First-principles data

With DFT-PBEsol, we obtain for Mn₃Cu₄Ge₂ [P6̄2m] a unit cell volume (9 atoms) of 111.8 Å³.

With DFT (r2SCAN), we obtain for Ca₆Sb(BO₃)₂As [P3̄m1] a cell volume (16 atoms) of 280.6 Å³ and a volume per atom of 17.54 Å³.

With DFT (r2SCAN), we obtain for TiAg [Fd3̄m] a unit cell volume of 568.7 Å³ and a number of atoms in the cell of 32.

Calculations on elpasolite Rb₂KScF₆ [Fm3̄m] with DFT (r2SCAN) yield a volume of the unit cell of 734.8 Å³ and a number of atoms in the cell of 40.

With r2SCAN+rVV10, we obtain for Mg₃Cd₃Zn₂S₈ [R3m] a volume of the unit cell (hexagonal axes) of 1084 Å³, a number of formula units Z of 3 and a volume per atom of 22.58 Å³.

Calculations on Nb₂Pd [P4/nmm] with DFT (r2SCAN) yield a volume of the unit cell (Z = 2) of 102.0 Å³.

With DFT-PBEsol, we obtain for CoNiCu₂ [P3m1] a unit-cell volume (Z = 1) of 43.39 Å³ and a volume per atom of 10.85 Å³.

Calculations on BaPtSn [P6̄m2] with PET-MAD-S 1.6 (machine-learned potential) yield a unit-cell volume of 90.61 Å³ and a number of atoms in the cell of 3.

With PET-OMat-S (machine-learned potential), we obtain for Ti₃VO₈ [C2/m] a cell volume V of 254.7 Å³ and a number of atoms in the cell of 24.

Calculations on InGa₅As₃Sb₃ [Cm] with DFT-PBE yield a unit cell volume of 666.9 Å³, a number of atoms in the cell of 24 and a volume per atom of 27.79 Å³.

With hybrid DFT (HSE06), we obtain for Ra2Ba2O(O2)3 [P4/nmm] a unit cell volume (22 atoms) of 406.6 Å³.

With DFT-PBE, we obtain for K₃CrO₄ [I4̄2m] a conventional cell volume of 329.0 Å³ and a number of formula units Z of 2.

Calculations on SrCa₂LaRu [P4/mmm] with DFT (r2SCAN) yield a unit-cell volume of 182.3 Å³ and a number of formula units Z of 1.

With DFT (r2SCAN), we obtain for Ca₃Ni₄Ga₄ [I4̄3m] a cell volume of 393.4 Å³ and a number of formula units Z of 2.

Calculations on Hf₂Ti₃N₅ [R3̄m] with PET-OMat-S (machine-learned potential) yield a unit cell volume (hexagonal axes) of 313.9 Å³ and a number of formula units Z of 3.

With SevenNet-0 (machine-learned potential), we obtain for Ta₅CrC₃Si₃ [Cm] a conventional cell volume of 327.2 Å³ and a number of atoms in the cell of 24.